We ran HSE06+D3(BJ) on S1 Se7 Sn3 Zr1 (P3m1, no. 156) and found that its E_form is -0.74 eV per atom.

We ran r²SCAN on Cu3 Ga7 (Im-3m, no. 229) and found that its B_0 is 87 GPa.

When Al5 Nb1 Ti2 (I4/mmm, no. 139) is calculated with TM, the DOS within ~0.2 eV of E_F is 0.620 states/eV per atom.

When CaLaZnGe (F-43m) is calculated with r²SCAN, the imaginary dielectric function ε_2 (interband only) at 0.5 eV is 21, the imaginary dielectric function ε_2 (interband only) at 0.75 eV is 20, the imaginary dielectric function ε_2 (interband only) at 1 eV is 18, the imaginary dielectric function ε_2 (interband only) at 1.25 eV is 19, the imaginary dielectric function ε_2 (interband only) at 1.5 eV is 19 and the imaginary dielectric function ε_2 (interband only) at 2 eV is 14.

When Au1 F6 N1 O2 (P2/m, no. 10) (at 0.5 GPa) is calculated with HSE06+D3(BJ), the lowest Γ-point phonon frequency excluding acoustic modes (imaginary reported as negative) is 34.99 1/cm.

When Co2 Cu1 Ni2 Ru2 (Pm, no. 6) is calculated with r²SCAN, the E_form is 0.18 eV per atom.

We ran r2SCAN+rVV10 with HSE06 band edges on the point defect Bi_S in alpha-NaFeO2-type KBiS2 (remark: further charges may be stable) and found that its 0–0 transition energy for electron capture starting from charge state 0 is 1.10 eV, its relaxation energy for electron capture in charge state 0 is 0.45 eV, its average phonon energy ⟨ħω⟩ for electron trapping at a defect of charge 0 is 20 meV, its Huang–Rhys factor (lower bound) for electron capture in the 0 charge state is 22.3, its classical electron capture barrier ΔE_b (initial charge 0) is 0.24 eV and its emission maximum assuming radiative electron capture by a center of charge 0 is 0.65 eV.

When cubic LaN (100) with a cubic GaP (110) overlayer is calculated with r2SCAN+rVV10, the work of separation per unit area is 0.946 J/m², the d_min (film–substrate) is 1.98 angstrom and the interface dipole potential is 2.31 eV.